formula; space group; case; theory; remark; result
rhombohedral Zn17Ga2 intermetallic; No. 166; -; r²SCAN; -; volume 16 Å³ per atom
alpha-magnesium orthosilicate; -; point defect Fe_Si; the study of a defect (r²SCAN, along one configuration coordinate); -; "width of the defect's emission band at half its height, at 300 K 0.78 eV; defect's Huang-Rhys factor 15.2"
monoclinic Sr3MoO6 (strontium molybdenum oxide); No. 12; -; r²SCAN; -; mean electron mass 1.20 electron masses
rhombohedral La2Pd6B (lanthanum palladium boride); No. 166; -; r²SCAN; -; "elastic constant (C11) 179 GPa; elastic constant (C12) 107 GPa; elastic constant (C13) 97.1 GPa; elastic constant (C33) 160 GPa; elastic constant (C44) 25.4 GPa; elastic constant (C14) -10.0 GPa"
SnGeSiO6; P312; -; r²SCAN; -; mean electron mass 0.28 electron masses
tetragonal AgScSnO4 (silver scandium tin oxide); No. 82; -; SevenNet-0 (machine-learned potential); -; energy of formation -1.8 eV per atom
triclinic NiSnF4 (nickel tin fluoride); No. 2; -; r²SCAN+U; -; mean electron mass 2.20 electron masses
tetragonal K2MgH4 (potassium magnesium hydride); No. 139; point defect Sm_K; r²SCAN with HSE06 band edges; 4f levels left out; "transition level above valence band (+2/+1) 3.50 eV; transition level below conduction band (+2/+1) 1.01 eV; transition level above valence band (+1/0) 3.90 eV; transition level below conduction band (+1/0) 0.61 eV"